| Crystal | Space group | Theory | Clamped-ion dielectric permittivity ε(∞) | Refr. index | Double refraction | Normal-incidence reflectance below the band gap | Electronic dipole polarizability [Å³ per formula unit] |
|---|---|---|---|---|---|---|---|
| CHf2N4 | #164 | hybrid DFT (HSE06) | 5.60 | 2.37 | 0.333 | 0.165 | 12.4 |
| AgAuS4Y2 | #187 | hybrid DFT (HSE06) | 5.03 | 2.24 | 0.268 | 0.147 | 28.9 |